DFT results

B2 Cs1 Ga2 K1 O7 in P-31c; r2SCAN; unit cell volume (Z = 2): 409.8 Å³
Pb5 S2 Se3 in Immm; PBEsol; unit cell volume: 546.5 Å³; number of formula units Z: 2; volume per atom: 27.33 Å³
TiNb2AlC2 in P63/mmc; PET-OMAD-S (machine-learned potential); cell volume V: 154.5 Å³; number of formula units Z: 2; volume per atom: 12.87 Å³
Cu2 Nb1 Ni4 Ta1 in Pmm2; PBEsol; unit cell volume: 97.74 Å³; number of formula units Z: 1
Ca3 Ni5 in P6$_{3}$/mmc; r2SCAN; unit cell volume: 268.6 Å³; number of atoms in the cell: 16; volume per atom: 16.79 Å³
Ba1 Br1 Se1 in Immm; r2SCAN; unit cell volume (Z = 4): 444.5 Å³
fluorite HfH2 in Fm-3m; r2SCAN; cell volume (12 atoms): 104.4 Å³
tausonite (SrTiO$_{3}$); rev-vdW-DF2; volume of the unit cell: 59.90 Å³; number of formula units Z: 1
Ca1 Li2 O7 Ta2 in I4/mmm; r2SCAN; cell volume V (Z = 2): 279.8 Å³
Ag1 H2 K1 O2 in Amm2; SevenNet-l3i5 (machine-learned potential); conventional cell volume (12 atoms): 167.5 Å³
Ni1 Ru7 W2 in P3m1; r2SCAN; unit cell volume (Z = 1): 138.1 Å³; volume per atom: 13.81 Å³
rocksalt YbTe; r2SCAN+D3; unit cell volume: 241.0 Å³; number of formula units Z: 4
Li2 O3 Os1 in C2/m; r2SCAN; cell volume (Z = 4): 205.7 Å³
NiVO4 in C2/c; HSE06; cell volume: 268.6 Å³; number of atoms in the cell: 24
Fe12 Mn17 in I-43m; r2SCAN; volume of the conventional unit cell (Z = 2): 761.5 Å³
Al3 Cu1 La1 in I4mm; r2SCAN; unit cell volume: 196.0 Å³; number of atoms in the cell: 10
LaInPb in I41md; r2SCAN+rVV10; volume of the unit cell: 376.1 Å³; number of formula units Z: 4; volume per atom: 31.34 Å³
Au3 Ba1 Cd2 in Pnma; r2SCAN; cell volume (Z = 4): 597.8 Å³
B2 In3 Ti4 in P4/mmm; r2SCAN; unit-cell volume: 283.0 Å³; number of formula units Z: 2; volume per atom: 15.72 Å³
Pb2MoWO8 in I-4; LDA; unit cell volume: 336.1 Å³; number of atoms in the cell: 24; volume per atom: 14.01 Å³
Sr2CaMg6Sb6 in P-31m; r2SCAN; cell volume: 447.2 Å³; number of formula units Z: 1
LiBaYSe3 in Cmcm; r2SCAN+rVV10; volume of the unit cell (Z = 4): 628.3 Å³
Cd4 Hg1 Se5 Te1 Zn1 in Cm; PBEsol; unit-cell volume: 678.1 Å³; number of formula units Z: 2
As1 Br1 Sn2 in Amm2; rev-vdW-DF2; volume of the unit cell (8 atoms): 222.1 Å³